{"formula": "WTeO5", "sg": "P21", "xc": "r2SCAN", "density [g/cm3]": 5.97, "signed distance to the hull of all other phases (positive above) [meV per atom]": 24, "energy of cohesion [eV atom⁻¹]": 5.24}